First-principles data

When Ag₆Zn₂Al₃ [R3̄m, No. 166] is calculated with r2SCAN, the interband ε2 (0.5 eV) is 128, the interband ε2 (0.75 eV) is 89, the interband ε2 (1 eV) is 67, the interband ε2 (1.25 eV) is 34, the interband ε2 (1.5 eV) is 25 and the interband ε2 (2 eV) is 16.
We ran HSE06 on B on Si's site next to P on Si's site in Si2N2O [Cmc21] and found that its net spin moment (charge +1) is 1 μB, its net spin moment (charge 0) is 0 μB and its net spin moment (charge -2) is 0 μB.
When BaLa2ZnSe5 [I4/mcm] is calculated with PET-MAD-S 1.6 (machine-learned potential), the shear modulus (Hill average) is 25.21 GPa, the Young's modulus (Hill average) is 64.87 GPa, the elastic constant C11 is 78.98 GPa, the elastic constant C12 is 37.17 GPa, the elastic constant C13 is 33.69 GPa and the elastic constant C33 is 89.01 GPa.
When Mo₅Ge₃ [I4/mcm, No. 140] is calculated with r2SCAN, the volume is 15.0 Å³/atom.
We ran r²SCAN+U on Sr2CoScO5 [P21] and found that its gap slope with pressure is 7.4 meV/GPa, its theoretical gap slope with log volume is -0.56 eV, its log moment slope with log volume is 0.04 and its hydrostatic bulk modulus is 74.9 GPa.
When WC-type tantalum nitride is calculated with r2SCAN, the shear modulus is 258 GPa and the Young's modulus is 624 GPa. As measured, TaN (hcp) has a Young's modulus of 575.6 GPa.
We ran r2SCAN on Ba₂CuO₂Se [P4/mmm, No. 123] (remark: may be too low, without LO-TO splitting) and found that its highest phonon frequency is 439 cm-1.
We ran r2SCAN on silver orthosilicate [P4₂/n, No. 86] and found that its gap slope with pressure is -12.8 meV/GPa, its theoretical gap slope with log volume is 0.84 eV and its hydrostatic bulk modulus is 66.0 GPa.
We ran r²SCAN+rVV10 on the (001) surface of La3InTe2 [Immm] (ending in LaTe over LaIn) and found that its outer atoms move out from slab middle (Te) is 0.06 Å and its outer atoms move out from slab middle (La) is -0.20 Å.
We ran r2SCAN on Si→N substitution at the Er₃Si₅(112̄1)/Si(001) junction interface (1.69×10¹⁴/cm²) (remark: another sort of site lies lower; a lone dopant may differ; an idealized interface; this method failed its lab check) and found that its energy relative to the main interface site (as an interstitial, in the interior of Si) is 2.33 eV, its energy relative to the main interface site (in place of Si, in the interior of Si) is 2.48 eV, its energy relative to the main interface site (in place of Si, in the seventh atomic layer of Si) is 2.36 eV, its energy relative to the main interface site (in place of Si, in the third atomic layer of Si) is 1.60 eV, its energy relative to the main interface site (in place of Si, in the first atomic layer of Si) is 0.94 eV and its energy relative to the main interface site (in place of Si, in the first atomic layer of Er3Si5) is 0.02 eV.
We ran r2SCAN on the (001) surface of PbZn₄SnO₄ [P1, No. 1] (remark: on the ZnO side of (001), O next to Zn, H to O and Zn) and found that its barrier to splitting adsorbed H2O in r2SCAN is 0.31 eV and its transition-state energy for splitting H2O in r2SCAN is -0.39 eV.
When HoPtGe [Pnma, No. 62] is calculated with r2SCAN, the electrons per atom (filled shells, Ho 5d) is 2.1, the band centre from the Fermi level (filled shells, Ho 5d) is -2.99 eV, the electrons per atom (filled shells, Pt 5d) is 8.9, the band centre from the Fermi level (filled shells, Pt 5d) is -3.82 eV, the electrons per atom (filled shells, Ge 4s) is 1.4 and the band centre from the Fermi level (filled shells, Ge 4s) is -9.21 eV.
We ran r2SCAN on MnPd₂Sn₄ [R3̄m, No. 166] and found that its mean Bader charge (Mn) is 0.61 e, its mean Bader charge (Pd) is -0.87 e and its mean Bader charge (Sn) is 0.29 e.
We ran r2SCAN on Be2GeS4 [I-4] and found that its net moment is 0.00 μB/atom.
When Cd₂TeS [R3m, No. 160] is calculated with r²SCAN and r²SCAN+rVV10, the electronic permittivity is 6.88, the ionic permittivity is 3.62, the refractive index is 2.62, the birefringence is 0.047, the reflectance below the gap is 0.201 and the electronic polarisability is 18.7 Å³ per formula unit.
We ran HSE06 on Al₂Ga₆P₂Sb₅As [Cm, No. 8] and found that its theoretical band gap is 0.56 eV.
We ran r2SCAN on the (101) surface of Mn₂GeSi [P2₁, No. 4] and found that its work function is 4.79 eV.
When Ti₃Ta [Imm2, No. 44] is calculated with r2SCAN, the elastic constant (C44) is 33.8 GPa, the elastic constant (C55) is 24.9 GPa and the elastic constant (C66) is 31.3 GPa.
When Hf₂Cr₃Al [R3̄m, No. 166] is calculated with r2SCAN, the shear modulus is 66.2 GPa, the Young's modulus is 160 GPa, the Poisson ratio is 0.21, the density is 8.90 g/cm³, the hydrostatic bulk modulus is 91.4 GPa and the universal anisotropy index is 0.27.
When C12H24N6O6S4 [P-1] is calculated with r²SCAN+rVV10, the electrons per atom (filled shells, C 2p) is 2.7, the band centre from the valence band top (filled shells, C 2p) is -5.08 eV, the electrons per atom (filled shells, H 1s) is 0.6, the band centre from the valence band top (filled shells, H 1s) is -6.84 eV, the electrons per atom (filled shells, O 2p) is 4.9 and the band centre from the valence band top (filled shells, O 2p) is -3.59 eV.
When Sc5Ag4Ga [P4/mmm] is calculated with r2SCAN, the interband ε2 (0.5 eV) is 76, the interband ε2 (0.75 eV) is 21, the interband ε2 (1 eV) is 16, the interband ε2 (1.25 eV) is 15, the interband ε2 (1.5 eV) is 14 and the interband ε2 (2 eV) is 9.7.
We ran PBEsol on Ti2V2Pt [I4/mmm] and found that its resistivity times mean free path, ρλ (in the basal plane) is 7.551 10⁻¹⁶ Ω m², its resistivity times mean free path, ρλ (along c) is 17.05 10⁻¹⁶ Ω m², its Poisson's ratio (Hill average) is 0.352, its longitudinal speed of sound in a polycrystal is 5.428 km/s, its transverse speed of sound in a polycrystal is 2.597 km/s and its elastic Debye temperature is 357.1 K.
When Ti₃Te₂ [I4/mmm, No. 139] is calculated with r²SCAN+D4, the volume is 22.3 Å³/atom.
We ran the RPA on the rivals' mixture (on r²SCAN's orbitals) on LiCdCl₃ [P2₁/m, No. 11] and found that its energy above the rivals' mixture by the RPA is 12 meV per atom.